AgBi3As2Te2 [P-4m2] by r2SCAN meta-GGA => unit cell volume (8 atoms) 291.4 Å³
HfZr3S3Se5 [Cm] by r2SCAN+D3(BJ) => unit cell volume 587.0 Å³, number of formula units Z 2, volume per atom 24.46 Å³
ordered MgGeAs1.5P0.5 [C2] by r2SCAN+rVV10 => conventional cell volume 380.0 Å³, number of atoms in the cell 16
SrTi2N3 [Immm] by GGA-PBEsol => unit cell volume (12 atoms) 146.9 Å³
LiTl4GaO4 [I-4] by r2SCAN meta-GGA => conventional cell volume 379.2 Å³, number of atoms in the cell 20, volume per atom 18.96 Å³
LaEuMg [I4mm] by GGA-PBE => cell volume 205.9 Å³, number of formula units Z 2
Zr2AuZn3 [R-3m] by r2SCAN meta-GGA => unit cell volume (hexagonal axes) 308.4 Å³, number of atoms in the cell 18, volume per atom 17.13 Å³
TiFeCoGe [F-43m] by r2SCAN+rVV10 => unit cell volume 190.7 Å³, number of atoms in the cell 16
LiVF3 [Pmn21] by r2SCAN+U => unit cell volume 113.5 Å³, number of formula units Z 2, volume per atom 11.35 Å³
Sr2CuAuO4 [P4/mmm] by r2SCAN meta-GGA => cell volume 120.6 Å³, number of formula units Z 1
Ba2GeO4 [I4/mmm] by GGA-PBEsol => volume of the conventional unit cell 206.5 Å³, number of atoms in the cell 14
Al3Si [P4/mmm] by r2SCAN meta-GGA => conventional cell volume 63.44 Å³, number of formula units Z 1
Re2S3Se [R3m] by vdW-DF3-opt2 (remark: doubtful: it relaxed to a cell whose proportions differ from the given one's by over 8%) => cell volume V (hexagonal axes, 36 atoms) 644.0 Å³
AlF3 [Cmcm] by r2SCAN meta-GGA => conventional cell volume (48 atoms) 585.6 Å³
Cs2InSb2 [Cmcm] by r2SCAN+rVV10 => unit-cell volume (40 atoms) 1788 Å³
VMoNi12InGa [I4mm] by GGA-PBEsol => cell volume V 365.3 Å³, number of atoms in the cell 32
AgZn16Ge8Si8As31 [P1] by r2SCANh => volume of the unit cell (64 atoms) 1407 Å³
zinc blende ZnS by PET-MAD-S 1.6+D3(BJ) (machine-learned potential) => volume of the conventional unit cell (Z = 4) 154.1 Å³
ScTaC2 [I41/amd] by GGA-PBE => unit cell volume 186.4 Å³, number of formula units Z 4
Cs2Li2SeTe [P4mm] by r2SCAN meta-GGA => cell volume V 193.2 Å³, number of formula units Z 1
HoMnAl [Imma] by r2SCAN meta-GGA => conventional cell volume (12 atoms) 235.7 Å³
BaLa2Cd [P4mm] by AM05 => unit cell volume (Z = 1) 144.4 Å³, volume per atom 36.10 Å³
La2Rh3Zn [R-3m] by HSE06 hybrid DFT => volume of the conventional unit cell (hexagonal axes) 340.8 Å³, number of formula units Z 3
MgZn2Te3 [P-4m2] by PET-OMAD-S (machine-learned potential) => volume of the conventional unit cell (Z = 2) 356.2 Å³
Ga3P2Sb [I-4m2] by PET-OMat-S (machine-learned potential) => cell volume (12 atoms) 284.6 Å³
β-LiAl [Fd-3m] by GGA-PBE => volume of the unit cell 256.3 Å³, number of formula units Z 8
Cu2Al2SeSTe2 [C2] by HSE06 hybrid DFT => unit cell volume 381.1 Å³, number of formula units Z 2, volume per atom 23.82 Å³
ScAl2Si2 [P-3m1] by r2SCAN meta-GGA => volume of the unit cell (Z = 1) 92.26 Å³
Ti3VMn4B4 [Amm2] by SevenNet-l3i5 (machine-learned potential) => cell volume V (24 atoms) 239.3 Å³
Ti5VIr6 [Immm] by r2SCAN meta-GGA => unit cell volume (24 atoms) 353.5 Å³
PdPt3 [Pm-3m] by GGA-PBEsol => unit cell volume (4 atoms) 59.45 Å³, volume per atom 14.86 Å³
LuScAsTe [R3m] by AM05 => volume of the unit cell (hexagonal axes, Z = 3) 279.2 Å³